Simulation summary

Y<sub>4</sub>Mo<sub>2</sub>Si<sub>3</sub>C<sub>3</sub> (C2/c, monoclinic) / DFT (r2SCAN) / (ρλ)_max (worst transport axis) 42.8 ×10⁻¹⁶ Ω m²
Pr<sub>2</sub>Zn<sub>17</sub> (R-3m, rhombohedral) / DFT (r2SCAN) / (ρλ)_max (worst transport axis) 22.0 ×10⁻¹⁶ Ω m²